r2SCAN+rVV10 gives monoclinic NpGe2F8 [C2/m, no. 12] an energy above hull (E_hull) of 87 meV per atom, a cohesive energy (E_coh) of 4.79 eV per atom, a density ρ of 5.61 g cm⁻³ and a formation energy with SOC of -2.961 eV per atom.
In the lab, LaP3O9 (amorphous) shows a density of 3.26 g/cm³ (melt-quenched glass). r2SCAN gives orthorhombic lanthanum metaphosphate [C222_1, no. 20] an energy above hull (E_hull) of 0.0 meV per atom, a cohesive energy (E_coh) of 5.78 eV per atom and a density ρ of 3.42 g cm⁻³.
r2SCAN+rVV10 gives monoclinic CsKTiSeS2 [C2/m, no. 12] an energy above hull (E_hull) of 41 meV per atom, a cohesive energy (E_coh) of 4.14 eV per atom and a density ρ of 3.11 g cm⁻³.
r2SCAN predicts that monoclinic Y11Ta5O28 [Pm, no. 6] has an energy above hull (E_hull) of 30 meV per atom, a cohesive energy (E_coh) of 7.36 eV per atom, a density ρ of 6.80 g cm⁻³ and a formation energy with SOC of -3.621 eV per atom.
r2SCAN gives Na2InAcF8 [P2/m] an energy above hull (E_hull) of 71 meV per atom, a cohesive energy (E_coh) of 4.67 eV per atom, a density ρ of 5.21 g cm⁻³ and a formation energy with SOC of -3.405 eV per atom.
r2SCAN+U gives T′-Sm2CuO4 [I4/mmm] (remark: 4f levels left out) an energy above hull (E_hull) of 0.0 meV per atom, a density ρ of 7.75 g cm⁻³ and a total magnetic moment without the 4f contribution of 0.00 μB per formula unit.
r2SCAN+rVV10 gives trigonal KUTaS6 [P312, no. 149] an energy above hull (E_hull) of 92 meV per atom, a cohesive energy (E_coh) of 5.01 eV per atom, a density ρ of 4.40 g cm⁻³ and a formation energy with SOC of -1.280 eV per atom.
r2SCAN+U gives monoclinic Li4Cu3Mn(PO4)4 [Pm, no. 6] an energy above hull (E_hull) of 12 meV per atom and a density ρ of 3.80 g cm⁻³.
r2SCAN predicts that tetragonal BaCu2CdF8 [I422, no. 97] has an energy above hull (E_hull) of 30 meV per atom, a cohesive energy (E_coh) of 4.07 eV per atom and a density ρ of 5.19 g cm⁻³.
r2SCAN+rVV10 predicts that triclinic C5H11N13O7 [P-1, no. 2] has an energy above hull (E_hull) of 401 meV per atom, a cohesive energy (E_coh) of 4.30 eV per atom and a density ρ of 1.91 g cm⁻³.
r2SCAN+rVV10 predicts that Sr2PaNpS6 [P21/c] has an energy above hull (E_hull) of 5 meV per atom, a cohesive energy (E_coh) of 5.57 eV per atom, a density ρ of 5.24 g cm⁻³ and a formation energy with SOC of -2.149 eV per atom.
r2SCAN predicts that rhombohedral Sr3ScIrO6 [R-3c, no. 167] has an energy above hull (E_hull) of 0.0 meV per atom, a cohesive energy (E_coh) of 5.84 eV per atom, a density ρ of 6.58 g cm⁻³ and a formation energy with SOC of -2.789 eV per atom.
r2SCAN+rVV10 gives C16H12BrMnN2O3S [P-1] an energy above hull (E_hull) of 277 meV per atom, a cohesive energy (E_coh) of 5.12 eV per atom and a density ρ of 1.79 g cm⁻³.
r2SCAN gives monoclinic SrCF [C2/m, no. 12] an energy above hull (E_hull) of 16 meV per atom, a cohesive energy (E_coh) of 5.61 eV per atom and a density ρ of 3.71 g cm⁻³.
r2SCAN gives RbRhF6 [R-3] an energy above hull (E_hull) of 0.0 meV per atom, a cohesive energy (E_coh) of 3.51 eV per atom and a density ρ of 4.04 g cm⁻³.
r2SCAN+rVV10 gives orthorhombic C8H6AgF6N4P [Fdd2, no. 43] an energy above hull (E_hull) of 208 meV per atom, a cohesive energy (E_coh) of 4.87 eV per atom and a density ρ of 2.43 g cm⁻³.
r2SCAN gives tetragonal Ta2Co2GaSb [I-42d, no. 122] an energy above hull (E_hull) of 0.0 meV per atom, a cohesive energy (E_coh) of 5.47 eV per atom, a density ρ of 11.41 g cm⁻³ and a formation energy with SOC of -0.338 eV per atom.
r2SCAN gives Li3PaV2S6 [C2/m] an energy above hull (E_hull) of 0.0 meV per atom, a cohesive energy (E_coh) of 4.79 eV per atom, a density ρ of 4.30 g cm⁻³ and a formation energy with SOC of -1.615 eV per atom.
r2SCAN+rVV10 predicts that rhombohedral Ba3LuCrS6 [R-3c, no. 167] has an energy above hull (E_hull) of 0.0 meV per atom, a cohesive energy (E_coh) of 5.24 eV per atom and a density ρ of 5.03 g cm⁻³.
r2SCAN+U+rVV10 gives monoclinic Ga2VI8 [C2/m, no. 12] an energy above hull (E_hull) of 5 meV per atom, a density ρ of 4.74 g cm⁻³ and a formation energy with SOC of -0.587 eV per atom.
r2SCAN predicts that rhombohedral lithium beryllium phosphate [R3, no. 146] has an energy above hull (E_hull) of 0.0 meV per atom, a cohesive energy (E_coh) of 5.58 eV per atom and a density ρ of 2.71 g cm⁻³.
r2SCAN predicts that tetragonal RbTlPbF4 [I4mm, no. 107] has an energy above hull (E_hull) of 69 meV per atom, a cohesive energy (E_coh) of 3.71 eV per atom, a density ρ of 6.61 g cm⁻³ and a formation energy with SOC of -2.332 eV per atom.
r2SCAN+rVV10 predicts that rhombohedral Sr4TeS3 [R-3m, no. 166] has an energy above hull (E_hull) of 31 meV per atom, a cohesive energy (E_coh) of 4.78 eV per atom, a density ρ of 4.05 g cm⁻³ and a formation energy with SOC of -2.344 eV per atom.
r2SCAN+rVV10 gives monoclinic C12H9Br2O4P [Pc, no. 7] an energy above hull (E_hull) of 205 meV per atom, a cohesive energy (E_coh) of 5.05 eV per atom and a density ρ of 2.09 g cm⁻³.
r2SCAN predicts that cubic Cs2LiLaF6 [Fm-3m, no. 225] has an energy above hull (E_hull) of 66 meV per atom, a cohesive energy (E_coh) of 4.75 eV per atom and a density ρ of 4.83 g cm⁻³.
r2SCAN+rVV10 gives monoclinic Rb2Na2PaSe4 [C2/m, no. 12] an energy above hull (E_hull) of 46 meV per atom, a cohesive energy (E_coh) of 3.86 eV per atom, a density ρ of 4.64 g cm⁻³ and a formation energy with SOC of -1.459 eV per atom.
r2SCAN+U predicts that tetragonal K2MgCrF6 [I4/mmm, no. 139] has an energy above hull (E_hull) of 34 meV per atom and a density ρ of 3.27 g cm⁻³.
r2SCAN gives rhombohedral Rb2NaPu3O12 [R-3m, no. 166] an energy above hull (E_hull) of 58 meV per atom, a cohesive energy (E_coh) of 4.92 eV per atom, a density ρ of 5.85 g cm⁻³ and a formation energy with SOC of -2.432 eV per atom.
r2SCAN+rVV10 gives RbCaSnCl5 [C2/c] an energy above hull (E_hull) of 80 meV per atom, a cohesive energy (E_coh) of 3.67 eV per atom, a density ρ of 2.70 g cm⁻³ and a formation energy with SOC of -2.034 eV per atom.
r2SCAN gives rhombohedral BaNb2O3(PO4)2 [R-3m, no. 166] an energy above hull (E_hull) of 4 meV per atom, a cohesive energy (E_coh) of 6.16 eV per atom and a density ρ of 3.95 g cm⁻³.
r2SCAN predicts that KAg3F4 [Pm-3n] has an energy above hull (E_hull) of 66 meV per atom, a cohesive energy (E_coh) of 3.17 eV per atom and a density ρ of 5.34 g cm⁻³.
r2SCAN+rVV10 predicts that monoclinic Ba2As3 [P2_1/c, no. 14] has an energy above hull (E_hull) of 7 meV per atom, a cohesive energy (E_coh) of 3.87 eV per atom and a density ρ of 5.39 g cm⁻³.